Calculations on BaRhSbO6 (P312) with r2SCAN meta-GGA yield a magnitude of m_s(Rh) with SOC of 0.91 Bohr magnetons.

Calculations on cubic GaNi2Mg (Fm-3m, cubic) with GGA-PBEsol yield an E_form of -0.33 eV/atom.